| Crystal | Space group | Method | Result |
|---|---|---|---|
| Cs$_{2}$Li$_{2}$ZrS$_{4}$ | P4$_{2}$/mcm | r2SCAN | unit cell volume 523.1 Å³; number of formula units Z 2 |
| Pt3Ni2In | P4/mmm | PET-OMat-S (machine-learned potential) | cell volume (6 atoms) 88.58 Å³; volume per atom 14.76 Å³ |
| ordered TlI$_{0.25}$Cl$_{0.75}$ | Pm | r2SCAN+rVV10 | conventional cell volume 256.0 Å³; number of atoms in the cell 8 |
| orthorhombic distrontium silicide | - | r2SCAN | unit-cell volume 400.6 Å³; number of atoms in the cell 12 |
| Sn$_{2}$SiF$_{8}$ | C2/m | r2SCAN+rVV10 | unit cell volume (22 atoms) 331.5 Å³ |
| NaRhGe3 | I4mm | PBEsol | volume of the unit cell (10 atoms) 190.9 Å³; volume per atom 19.09 Å³ |
| SrSc2InGe | I4mm | BEEF-vdW | unit cell volume (Z = 2) 272.4 Å³ |
| AlSb (aluminum antimonide) | - | PBEsol | cell volume 233.2 Å³; number of formula units Z 4 |
| Mn$_{2}$Co$_{2}$N | Cmmm | PET-OMat-S (machine-learned potential) | volume of the conventional unit cell (Z = 2) 102.3 Å³; volume per atom 10.23 Å³ |
| hcp Cu | P63/mmc | EAM (force field) | unit cell volume (2 atoms) 23.95 Å³ |
| Li$_{5}$Br$_{4}$F | R-3m | PET-MAD-S 1.6 (machine-learned potential) | unit-cell volume (hexagonal axes) 535.6 Å³; number of atoms in the cell 30 |
| ordered Cd$_{0.5}$Hg$_{0.5}$Te | P3m1 | r2SCAN+D3(BJ) | cell volume V 138.8 Å³; number of atoms in the cell 4 |
| AlB2-type hafnium diboride | P6/mmm | r2SCAN | cell volume V 29.58 Å³; number of atoms in the cell 3 |
| Y$_{9}$Al$_{3}$SO$_{2}$ | P-3m1 | vdW-DF2 | unit cell volume (Z = 1) 362.2 Å³ |
| Zr3Ti2Mn3 | R3m | r2SCAN | unit cell volume (hexagonal axes) 1304 Å³; number of atoms in the cell 72; volume per atom 18.11 Å³ |
| Be$_{3}$GaAsTe$_{3}$ | R3m | r2SCAN+rVV10 | conventional cell volume (hexagonal axes, 24 atoms) 538.8 Å³; volume per atom 22.45 Å³ |
| Ti$_{2}$ZrMoC$_{4}$ | P2/m | r2SCAN | volume of the unit cell 86.97 Å³; number of formula units Z 1 |
| MoWS$_{2}$Se$_{2}$ | P3m1 | r2SCAN+D3(BJ) | conventional cell volume 230.0 Å³; number of formula units Z 2; volume per atom 19.17 Å³ |
| TaNbBi2 | Imm2 | PBEsol | unit-cell volume (8 atoms) 178.8 Å³ |
| NaVTcS$_{3}$ | P-1 | r2SCAN | unit cell volume 220.8 Å³; number of atoms in the cell 12 |
| FeCo$_{4}$Pt$_{6}$Ni | Pmm2 | SevenNet-l3i5 (machine-learned potential) | unit-cell volume (Z = 1) 161.2 Å³; volume per atom 13.43 Å³ |
| Sc$_{2}$Zn$_{3}$Si | Fmmm | LDA | cell volume (Z = 8) 759.1 Å³ |
| MgCdGe2O4 | Pm | r2SCAN | unit cell volume (8 atoms) 113.7 Å³ |
| BaHfF6 | P-31c | HSE06 | cell volume (16 atoms) 381.3 Å³ |
| La3Ni2N6 | I4/mmm | PBEsol | volume of the unit cell 284.7 Å³; number of atoms in the cell 22 |
| Nd$_{2}$Ta$_{2}$O$_{7}$Cl$_{2}$ | C2/m | r2SCAN | unit-cell volume (26 atoms) 383.0 Å³; volume per atom 14.73 Å³ |
| Ta$_{3}$NbC$_{4}$ | Cmmm | PBEsol | unit cell volume 175.5 Å³; number of formula units Z 2 |
| WN$_{2}$ (tungsten dinitride) | P6$_{3}$/mmc | PBE | cell volume V (6 atoms) 57.49 Å³ |
| In$_{3}$Ga$_{2}$BAs$_{6}$ | P3m1 | r2SCAN | unit cell volume (Z = 1) 289.9 Å³; volume per atom 24.16 Å³ |
| Cs$_{2}$Mg$_{3}$H$_{8}$ | C2/m | r2SCAN | cell volume (26 atoms) 436.5 Å³ |
| Mg$_{5}$FeO$_{6}$ | C2/m | r2SCAN+U | unit cell volume (Z = 2) 227.0 Å³; volume per atom 9.460 Å³ |
| Rb$_{3}$VSe$_{4}$ | I-43m | LDA | cell volume 505.4 Å³; number of formula units Z 2 |